{"compound": "spinel ZnIn2O4", "space_group": "Fd-3m, cubic", "system": "Mn incorporated on the Zn sublattice (Mn_Zn)", "method": "HSE06", "transition level above valence band (+3/+2) [eV]": 0.46, "transition level below conduction band (+3/+2) [eV]": 2.50, "transition level above valence band (+2/+1) [eV]": 0.57, "transition level below conduction band (+2/+1) [eV]": 2.38, "transition level above valence band (+1/0) [eV]": 1.10, "transition level below conduction band (+1/0) [eV]": 1.85}
{"compound": "ordered Hf0.5Zr0.5O2", "space_group": "Pc, monoclinic", "system": "Y–Y defect pair (Y_Hf–Y_Hf), atomically ordered alloy", "method": "HSE06", "transition level above valence band (0/-2) [eV]": 0.78, "transition level below conduction band (0/-2) [eV]": 4.80}